According to r²SCAN, Al2Cd2Te5 in P1 has a D_calc of 5.09 g cm⁻³ and an atomization energy per atom of 2.86 eV/atom.
According to r²SCAN+rVV10 fit to orders, mean field, BeLi3Mn2P3 in Cm (transition: Curie) has a mean-field Curie temperature from energy mapping of 1671 K.
According to MACE-MPA-0 (machine-learned potential), AlRhCu6 in P-6m2 has a lowest zone-center optical phonon frequency (negative if imaginary) of 86.03 cm⁻¹.
According to HSE, AsClHg2 in Pmma has a calculated band gap Eg of 1.22 eV.